{"compound": "hexagonal Pr₃NbSb₅ (praseodymium niobium antimonide)", "space_group": "No. 193", "method": "r2SCAN+rVV10", "unit cell volume [Å³]": 487.1, "number of formula units Z": 2, "volume per atom [Å³]": 27.06}
{"compound": "rhombohedral ZrTiPt₂Si₂ (zirconium titanium platinum silicide)", "space_group": "No. 160", "method": "HSEsol", "unit cell volume (hexagonal axes) [Å³]": 313.6, "number of formula units Z": 3, "volume per atom [Å³]": 17.42}
{"compound": "rhombohedral LiCuSn₂TeSe₂", "space_group": "No. 160", "method": "HSE", "unit cell volume (hexagonal axes, Z = 3) [Å³]": 513.4, "volume per atom [Å³]": 24.45}
{"compound": "rhombohedral ScYAl₂N₄ (scandium yttrium aluminum nitride)", "space_group": "No. 160", "method": "PET-MAD-S 1.6 (machine-learned potential)", "unit cell volume (hexagonal axes) [Å³]": 253.6, "number of formula units Z": 3, "volume per atom [Å³]": 10.57}
{"compound": "triclinic Na₂MnReO₆ (sodium manganese rhenium oxide)", "space_group": "No. 2", "method": "r²SCAN", "unit cell volume [Å³]": 212.6, "number of formula units Z": 2}
{"compound": "monoclinic K₂LiIn₃I₆ (potassium lithium indium iodide)", "space_group": "No. 12", "method": "r2SCAN+rVV10", "unit cell volume [Å³]": 943.0, "number of formula units Z": 2}
{"compound": "orthorhombic PbSn₃Se₄ (lead tin selenide)", "space_group": "No. 65", "method": "HSE", "unit cell volume (16 atoms) [Å³]": 444.5, "volume per atom [Å³]": 27.78}
{"compound": "trigonal intermetallic TiTa₂W₆", "space_group": "No. 162", "method": "GGA-PBEsol", "unit cell volume [Å³]": 144.2, "number of formula units Z": 1}
{"compound": "trigonal CSi₂", "space_group": "No. 156", "method": "r²SCAN", "unit cell volume [Å³]": 153.3, "number of atoms in the cell": 12}
{"compound": "cubic intermetallic BaLa₃Pd", "space_group": "No. 221", "method": "TPSS", "unit cell volume (Z = 1) [Å³]": 201.8}
{"compound": "trigonal intermetallic HfTa₆Nb₂", "space_group": "No. 164", "method": "PET-OMat-S (machine-learned potential)", "unit cell volume [Å³]": 168.2, "number of atoms in the cell": 9}
{"compound": "cubic intermetallic Pd₂AgLi", "space_group": "No. 225", "method": "GGA-PBEsol", "unit cell volume [Å³]": 234.4, "number of formula units Z": 4, "volume per atom [Å³]": 14.65}
{"compound": "trigonal intermetallic Ag₂AuIn", "space_group": "No. 156", "method": "GGA-PBEsol", "unit cell volume [Å³]": 72.63, "number of formula units Z": 1}
{"compound": "tetragonal intermetallic Ba₂In₇Sn", "space_group": "No. 115", "method": "PET-OMat-S (machine-learned potential)", "unit cell volume (10 atoms) [Å³]": 316.6, "volume per atom [Å³]": 31.66}
{"compound": "diamond cubic Si", "space_group": "Fd-3m", "method": "r²SCAN", "unit cell volume [Å³]": 161.8, "number of atoms in the cell": 8, "volume per atom [Å³]": 20.23}
{"compound": "tetragonal Ba₂CuAu₄Sb₃ (barium copper gold antimonide)", "space_group": "No. 115", "method": "r²SCAN", "unit cell volume (10 atoms) [Å³]": 252.5, "volume per atom [Å³]": 25.25}
{"compound": "monoclinic CeTaO₄Br", "space_group": "No. 12", "method": "r²SCAN", "unit cell volume [Å³]": 513.8, "number of formula units Z": 4, "volume per atom [Å³]": 18.35}
{"compound": "rhombohedral intermetallic Ba₂IrCu", "space_group": "No. 160", "method": "r²SCAN", "unit cell volume (hexagonal axes, Z = 3) [Å³]": 424.0, "volume per atom [Å³]": 35.33}
{"compound": "orthorhombic SnGeTe₂", "space_group": "No. 31", "method": "DFT-LDA", "unit cell volume [Å³]": 220.7, "number of atoms in the cell": 8}
{"compound": "orthorhombic Ba₃SrZr₂O₈ (barium strontium zirconium oxide)", "space_group": "No. 38", "method": "rigid-ion Morse (force field)", "unit cell volume (28 atoms) [Å³]": 469.2, "volume per atom [Å³]": 16.76}
{"compound": "tetragonal TaNbGe (tantalum niobium germanide)", "space_group": "No. 107", "method": "r2SCAN+SOC", "unit cell volume (6 atoms) [Å³]": 102.2, "volume per atom [Å³]": 17.04}
{"compound": "cubic dicopper sulfide", "space_group": "No. 224", "method": "r²SCAN", "unit cell volume (6 atoms) [Å³]": 118.4, "volume per atom [Å³]": 19.74}
{"compound": "orthorhombic intermetallic Ti₂NbAl₅", "space_group": "No. 47", "method": "vdW-DF-cx", "unit cell volume (8 atoms) [Å³]": 127.2}
{"compound": "rhombohedral Tl₃PbRu₄O₁₄ (thallium lead ruthenium oxide)", "space_group": "No. 166", "method": "r²SCAN", "unit cell volume (hexagonal axes) [Å³]": 811.8, "number of atoms in the cell": 66}